FeCo5Ga4 [P4/mmm, no. 123] | PBEsol | plasma energy (carriers by spin, majority) 3.2 eV | states at Fermi level (carriers by spin, majority) 0.25 per eV per atom | electron phonon coupling lambda (carriers by spin, majority) 0.21 | transport electron phonon coupling (carriers by spin, majority) 0.19 | plasma energy (carriers by spin, minority) 1.5 eV | states at Fermi level (carriers by spin, minority) 0.17 per eV per atom
Sr2Cu2Zn [Immm, no. 71] | r2SCAN | plasma energy 4.1 eV | root mean square Fermi speed 0.56 ×10⁶ m/s | states of both spins at Fermi level 0.49 per eV per atom | electron phonon coupling lambda 0.40 | transport electron phonon coupling 0.40 | phonon energy below which half of the transport coupling lies 8.9 meV
Zr3Rh [Cmcm, no. 63] | r2SCAN | plasma energy 3.1 eV | root mean square Fermi speed 0.27 ×10⁶ m/s | states of both spins at Fermi level 1.03 per eV per atom | electron phonon coupling lambda 0.86 | transport electron phonon coupling 0.76 | phonon energy below which half of the transport coupling lies 14 meV [measured: Zr75Rh25 (amorphous): electron–phonon coupling constant = 0.71 (by McMillan's formula, derived from measured Tc and Debye temperature)]
NiBi2 [C2/m, no. 12] | PBEsol + spin-orbit coupling | plasma energy 3.5 eV | root mean square Fermi speed 0.48 ×10⁶ m/s | states of both spins at Fermi level 0.48 per eV per atom | electron phonon coupling lambda 0.50 | transport electron phonon coupling 0.50 | phonon energy below which half of the transport coupling lies 8.3 meV
fluorite-type PtGa2 | PBEsol + spin-orbit coupling | plasma energy 7.9 eV | root mean square Fermi speed 1.04 ×10⁶ m/s | coupling weighted logarithmic mean phonon energy 8.9 meV | coupling weighted root mean square phonon energy 13 meV | lambda times mean square phonon energy 110 meV² | phonon energy below which half of lambda lies 7.2 meV
LuRhAl [Pnma] | r2SCAN | plasma energy (a) 3.9 eV | plasma energy (b) 4.9 eV | plasma energy (c) 2.2 eV
CaIn [Pm-3m, no. 221] | r2SCAN | plasma energy 6.4 eV | root mean square Fermi speed 1.02 ×10⁶ m/s | states of both spins at Fermi level 0.42 per eV per atom | electron phonon coupling lambda 0.56 | transport electron phonon coupling 0.75 | phonon energy below which half of the transport coupling lies 5.0 meV
fluorite-type PtSn2 | r2SCAN | plasma energy 5.9 eV | root mean square Fermi speed 1.00 ×10⁶ m/s | coupling weighted logarithmic mean phonon energy 9.3 meV | coupling weighted root mean square phonon energy 12 meV | lambda times mean square phonon energy 45 meV² | phonon energy below which half of lambda lies 9.0 meV
D022 hafnium trialuminide | r2SCAN | plasma energy 5.0 eV | root mean square Fermi speed 0.75 ×10⁶ m/s | states of both spins at Fermi level 0.29 per eV per atom | electron phonon coupling lambda 0.21 | transport electron phonon coupling 0.22 | phonon energy below which half of the transport coupling lies 25 meV
Ti2MnRh [P4/mmm] | r2SCAN | plasma energy 2.7 eV | root mean square Fermi speed 0.46 ×10⁶ m/s | coupling weighted logarithmic mean phonon energy 25 meV | coupling weighted root mean square phonon energy 28 meV | lambda times mean square phonon energy 67 meV² | phonon energy below which half of lambda lies 25 meV
pyrite-type silicon diphosphide [Pa-3, no. 205] | r2SCAN | plasma energy 2.8 eV | root mean square Fermi speed 0.62 ×10⁶ m/s | coupling weighted logarithmic mean phonon energy 32 meV | coupling weighted root mean square phonon energy 37 meV | lambda times mean square phonon energy 230 meV² | phonon energy below which half of lambda lies 34 meV
CoNiSi4 [P4/mmm, no. 123] | r2SCAN | plasma energy (a) 6.0 eV | plasma energy (c) 5.6 eV
Y2MgCu2 [P4/mbm] | r2SCAN | plasma energy 4.1 eV | root mean square Fermi speed 0.35 ×10⁶ m/s | coupling weighted logarithmic mean phonon energy 10 meV | coupling weighted root mean square phonon energy 13 meV | lambda times mean square phonon energy 130 meV² | phonon energy below which half of lambda lies 11 meV
LaRhSi2 [Cmcm, no. 63] | r2SCAN | plasma energy (a) 5.0 eV | plasma energy (b) 2.7 eV | plasma energy (c) 5.7 eV
ScPt5Si [P4/mmm, no. 123] | r2SCAN | plasma energy (a) 4.8 eV | plasma energy (c) 3.8 eV
Rh2Cu3Zn3 [Pmmm, no. 47] | r2SCAN | plasma energy 5.3 eV | root mean square Fermi speed 0.72 ×10⁶ m/s | coupling weighted logarithmic mean phonon energy 15 meV | coupling weighted root mean square phonon energy 17 meV | lambda times mean square phonon energy 50 meV² | phonon energy below which half of lambda lies 15 meV
dizirconium silicide [I4/mcm, no. 140] | r2SCAN | plasma energy 3.5 eV | root mean square Fermi speed 0.46 ×10⁶ m/s | coupling weighted logarithmic mean phonon energy 22 meV | coupling weighted root mean square phonon energy 24 meV | lambda times mean square phonon energy 130 meV² | phonon energy below which half of lambda lies 21 meV
MnCu4Sn [F-43m, no. 216] | PBEsol | plasma energy (carriers by spin, each) 2.4 eV | states at Fermi level (carriers by spin, each) 0.10 per eV per atom | electron phonon coupling lambda (carriers by spin, each) 0.17 | transport electron phonon coupling (carriers by spin, each) 0.18
LiCu2P2 [I4/mmm, no. 139] | r2SCAN | plasma energy (a) 4.8 eV | plasma energy (c) 5.0 eV
C15 NbCr2 [Fd-3m] | r2SCAN | plasma energy 4.0 eV | root mean square Fermi speed 0.28 ×10⁶ m/s | states of both spins at Fermi level 1.13 per eV per atom | electron phonon coupling lambda 0.95 | transport electron phonon coupling 0.94 | phonon energy below which half of the transport coupling lies 21 meV
PrSn3 [Pm-3m] | r2SCAN | plasma energy 7.3 eV | root mean square Fermi speed 1.00 ×10⁶ m/s | states of both spins at Fermi level 0.56 per eV per atom | electron phonon coupling lambda 1.29 | transport electron phonon coupling 1.36 | phonon energy below which half of the transport coupling lies 6.2 meV
α-Ta5Si3 [I4/mcm] | PBEsol + spin-orbit coupling | plasma energy 2.0 eV | root mean square Fermi speed 0.25 ×10⁶ m/s | states of both spins at Fermi level 0.38 per eV per atom | electron phonon coupling lambda 0.34 | transport electron phonon coupling 0.34 | phonon energy below which half of the transport coupling lies 16 meV
NdRhSi2 [Cmcm, no. 63] | r2SCAN | plasma energy 4.9 eV | root mean square Fermi speed 0.64 ×10⁶ m/s | coupling weighted logarithmic mean phonon energy 16 meV | coupling weighted root mean square phonon energy 22 meV | lambda times mean square phonon energy 330 meV² | phonon energy below which half of lambda lies 14 meV
ScNi4Cd [F-43m, no. 216] | r2SCAN | plasma energy 3.8 eV | root mean square Fermi speed 0.35 ×10⁶ m/s | states of both spins at Fermi level 0.59 per eV per atom | electron phonon coupling lambda 0.14 | transport electron phonon coupling 0.16 | phonon energy below which half of the transport coupling lies 19 meV
Sc5Ge3 [P6_3/mcm, no. 193] | r2SCAN | plasma energy 1.7 eV | root mean square Fermi speed 0.20 ×10⁶ m/s | states of both spins at Fermi level 0.58 per eV per atom | electron phonon coupling lambda 0.22 | transport electron phonon coupling 0.25 | phonon energy below which half of the transport coupling lies 21 meV
Ir [P63/mmc] | r2SCAN | plasma energy 8.9 eV | root mean square Fermi speed 0.67 ×10⁶ m/s | states of both spins at Fermi level 0.95 per eV per atom | electron phonon coupling lambda 0.49 | transport electron phonon coupling 0.55 | phonon energy below which half of the transport coupling lies 17 meV [measured: Ir (Fm-3m): electron–phonon coupling constant = 0.33 (by McMillan's formula, from Tc and Debye temperature with mu* = 0.13)]
SrBe13 [Fm-3c] | r2SCAN | plasma energy 2.9 eV | root mean square Fermi speed 0.57 ×10⁶ m/s | coupling weighted logarithmic mean phonon energy 53 meV | coupling weighted root mean square phonon energy 59 meV | lambda times mean square phonon energy 640 meV² | phonon energy below which half of lambda lies 59 meV
Pt6CuGa [Fm-3m, no. 225] | r2SCAN | plasma energy 4.8 eV | root mean square Fermi speed 0.34 ×10⁶ m/s | coupling weighted logarithmic mean phonon energy 10 meV | coupling weighted root mean square phonon energy 12 meV | lambda times mean square phonon energy 100 meV² | phonon energy below which half of lambda lies 11 meV
Ru7B3 [P6_3mc, no. 186] | r2SCAN | plasma energy 2.7 eV | root mean square Fermi speed 0.18 ×10⁶ m/s | coupling weighted logarithmic mean phonon energy 19 meV | coupling weighted root mean square phonon energy 25 meV | lambda times mean square phonon energy 590 meV² | phonon energy below which half of lambda lies 18 meV
ThIrSi3 [I4mm, no. 107] | r2SCAN | plasma energy 3.8 eV | root mean square Fermi speed 0.52 ×10⁶ m/s | states of both spins at Fermi level 0.35 per eV per atom | electron phonon coupling lambda 0.53 | transport electron phonon coupling 0.52 | phonon energy below which half of the transport coupling lies 17 meV
Nb4NiSi [P4/mcc, no. 124] | r2SCAN | plasma energy (a) 2.3 eV | plasma energy (c) 3.5 eV
YNiAl4 [Cmcm, no. 63] | r2SCAN | plasma energy (a) 5.2 eV | plasma energy (b) 2.9 eV | plasma energy (c) 4.7 eV